crystal & space group & theory & remark & result \\
\hline
ZrHf3Si4 (zirconium hafnium silicide) & Pmm2 & DFT (PBEsol) & - & volume of the unit cell (8 atoms) 136.7 Å³ \\
Cs3Tl3CaCl8 (cesium thallium calcium chloride) & R-3m & r²SCAN+rVV10 & - & cell volume V (hexagonal axes) 1693 Å³; number of formula units Z 3 \\
Ta-Ni-Zn compound TaNi2Zn3 & P4/mmm & r2SCAN meta-GGA & - & unit cell volume (Z = 1) 77.69 Å³ \\
Mg2RuGe2 (magnesium ruthenium germanide) & C2/m & r2SCAN meta-GGA & - & unit cell volume (Z = 4) 358.4 Å³; volume per atom 17.92 Å³ \\
Fe3ZnB2 & C2/m & r2SCAN meta-GGA & - & unit cell volume (Z = 4) 231.1 Å³ \\
BaRhSb (barium rhodium antimonide) & P-6m2 & r2SCAN meta-GGA & - & unit cell volume (Z = 1) 88.17 Å³ \\
YSeH & P-6m2 & SCAN & - & volume of the unit cell (3 atoms) 49.77 Å³ \\
Cu-Ag compound Cu2Ag & Cmcm & r2SCAN meta-GGA & - & unit-cell volume (12 atoms) 161.7 Å³ \\
Hf-Pd-Ag compound Hf2PdAg & Fm-3m & DFT (PBEsol) & - & unit-cell volume (16 atoms) 293.2 Å³; volume per atom 18.33 Å³ \\
Sr-Al compound SrAl2 & P6/mmm & DFT (PBEsol) & - & cell volume (3 atoms) 76.93 Å³; volume per atom 25.64 Å³ \\
Ga4PAs2Sb & Cm & DFT (PBEsol) & - & unit cell volume 374.2 Å³; number of atoms in the cell 16 \\
Au-Cu-Ga compound Au4CuGa2 & Pbam & r2SCAN meta-GGA & - & unit cell volume 232.9 Å³; number of formula units Z 2 \\
Tl2NiCoCl6 (thallium nickel cobalt chloride) & P4/mmm & r²SCAN+U+rVV10 & - & volume of the unit cell 225.8 Å³; number of formula units Z 1 \\
Cu-Pd-In-Sn compound Cu2Pd2In3Sn & Pmm2 & MACE-MPA-0 (machine-learned potential) & - & volume of the conventional unit cell (8 atoms) 150.3 Å³; volume per atom 18.78 Å³ \\
IrP2 & P21/c & r²SCAN+rVV10 & - & unit cell volume (12 atoms) 182.0 Å³ \\
LiRhPdGe (lithium rhodium palladium germanide) & F-43m & r2SCAN meta-GGA & - & unit cell volume (16 atoms) 208.6 Å³ \\
Li5Cu3S4 (lithium copper sulfide) & P-43m & r2SCAN meta-GGA & - & cell volume 172.3 Å³; number of formula units Z 1 \\
V2BrCl3 & Pmmn & r²SCAN+rVV10 & - & volume of the unit cell 264.1 Å³; number of atoms in the cell 12; volume per atom 22.01 Å³ \\
Ge3ZnS3Se & R3m & PET-OMat-S (machine-learned potential) & doubtful: it relaxed to a cell whose proportions differ from the given one's by over 8% & conventional cell volume (hexagonal axes, Z = 3) 532.4 Å³ \\
Hf4In2CO & P-3m1 & HSE06 hybrid DFT & - & unit cell volume 137.6 Å³; number of atoms in the cell 8 \\
Y-Pd-Au compound YPd3Au4 & I4/mmm & DFT (PBEsol) & - & volume of the unit cell (16 atoms) 270.4 Å³; volume per atom 16.90 Å³ \\
Tl3SbTeS2 & P212121 & HSE06+D3 & - & unit cell volume 801.4 Å³; number of atoms in the cell 28 \\
BiSbO4 & Cmmm & PET-MAD-S 1.6 (machine-learned potential) & - & unit-cell volume 171.9 Å³; number of atoms in the cell 12 \\
Rb2TeI4Cl2 & I4/mmm & r2SCAN meta-GGA & - & unit-cell volume (18 atoms) 729.7 Å³; volume per atom 40.54 Å³ \\